{"compound": "Cu₂ZnNiO₅", "space_group": "Pna2₁, no. 33", "method": "r2SCAN+U", "net magnetic moment per f.u. [Bohr magnetons]": 0.00}
{"compound": "V₄SbSe₈", "space_group": "F4̄3m, no. 216", "method": "optPBE-vdW", "remark": "another spin order may be lower", "net magnetic moment per f.u. [Bohr magnetons]": 7.30}